DFT results

CuHf4Sc [P4/mmm]
functional: PET-MAD-S 1.6 (machine-learned potential)
unit cell volume (6 atoms): 125.4 Å³
volume per atom: 20.91 Å³

Ta6Te [C2/c]
functional: PBEsol
unit-cell volume (Z = 4): 539.0 Å³
volume per atom: 19.25 Å³

Pb3SnS4 [C2/c]
functional: SOGGA
cell volume V: 791.8 Å³
number of formula units Z: 4

AgSn [Cmmm]
functional: r2SCAN
volume of the unit cell: 287.3 Å³
number of atoms in the cell: 12

Ni26Pt6Ge30BAs [Pm]
functional: r2SCAN
cell volume V: 881.9 Å³
number of formula units Z: 1

MgPPt5 [P4/mmm]
functional: optB88-vdW
unit cell volume: 109.5 Å³
number of formula units Z: 1

Al3As2Sb [I-4m2]
functional: r2SCAN
volume of the unit cell: 299.6 Å³
number of formula units Z: 2
volume per atom: 24.97 Å³

Pt3Ru5 [P-6m2]
functional: PBEsol
unit cell volume: 112.0 Å³
number of formula units Z: 1
volume per atom: 13.99 Å³

L12 FePt3
functional: r²SCANh
conventional cell volume: 58.72 Å³
number of atoms in the cell: 4

EuZnGeS4 [Fddd]
functional: r²SCAN+rVV10
unit cell volume: 4995 Å³
number of atoms in the cell: 224

ScNi4Si2 [P42/mnm]
functional: r2SCAN
unit cell volume: 174.7 Å³
number of atoms in the cell: 14

Li2SrRuSi [P4/nmm]
functional: r2SCAN
cell volume V: 226.3 Å³
number of formula units Z: 2
volume per atom: 22.63 Å³

cesium phosphate [Imm2]
functional: r2SCAN
unit-cell volume (Z = 2): 358.2 Å³

ZnNi2WO6 [R3]
functional: r2SCAN
volume of the conventional unit cell (hexagonal axes, Z = 3): 312.9 Å³
volume per atom: 10.43 Å³

AsCa4K4P3 [P-1]
functional: HSE06
cell volume (24 atoms): 768.7 Å³
volume per atom: 32.03 Å³

Ba2SrSi6O12N2 [P-3]
functional: r2SCAN
cell volume: 311.0 Å³
number of atoms in the cell: 23
volume per atom: 13.52 Å³

BiLiO2 [Iba2]
functional: r2SCAN
cell volume: 469.4 Å³
number of formula units Z: 8

Cu8Fe2Pt [C2/m]
functional: EAM (force field)
unit cell volume (22 atoms): 259.4 Å³
volume per atom: 11.79 Å³

Mg4O5Zn [C2/m]
functional: SG4
cell volume V (20 atoms): 187.9 Å³

CdGa4P4Se [R3m]
functional: HSE06
unit cell volume (hexagonal axes, 30 atoms): 653.7 Å³

SiW [P213]
functional: r2SCAN
volume of the unit cell (Z = 4): 114.8 Å³
volume per atom: 14.35 Å³

CoScSn [Pnma]
functional: r2SCAN
unit cell volume (12 atoms): 222.4 Å³

AuRu2Sc3 [P4/mmm]
functional: PBEsol
cell volume V (6 atoms): 100.6 Å³

CsN4RbV2 [F-43m]
functional: BLYP
unit cell volume: 600.1 Å³
number of formula units Z: 4

LuSe8V2Y [I-4]
functional: PET-MAD-S 1.6 (machine-learned potential)
cell volume V (24 atoms): 591.4 Å³
volume per atom: 24.64 Å³

VCrRu2 [P4/mmm]
functional: r²SCAN-L
unit cell volume (4 atoms): 54.01 Å³

SrAgBiSe3 [P21/m]
functional: r²SCAN+rVV10
unit cell volume: 323.6 Å³
number of formula units Z: 2
volume per atom: 26.97 Å³

Cr7Sn [Pm-3]
functional: PBEsol
unit cell volume: 99.10 Å³
number of formula units Z: 1
volume per atom: 12.39 Å³

NbVTcGa [F-43m]
functional: r2SCAN
unit cell volume: 241.4 Å³
number of formula units Z: 4

Ge3S2Se [P-3m1]
functional: PET-MAD-S 1.6 (machine-learned potential)
cell volume V: 124.4 Å³
number of atoms in the cell: 6

NbSe2 [I41/a]
functional: PBEsol
volume of the unit cell: 1096 Å³
number of formula units Z: 16

lithium antimonide [Fm-3m]
functional: LDA
cell volume: 262.5 Å³
number of formula units Z: 4